Computed values

Formula, Theory, Y 4d orbital occupancy per atom, Barycentre of the filled part of the Y 4d band referenced to the valence band edge Ev [eV], O 2p orbital occupancy per atom, Barycentre of the filled part of the O 2p band referenced to the valence band edge Ev [eV], Cl 3p orbital occupancy per atom, Barycentre of the filled part of the Cl 3p band referenced to the valence band edge Ev [eV]
PbFCl-type yttrium oxide chloride, DFT (r2SCAN), 1.2, -2.21, 4.9, -1.47, 5.5, -1.96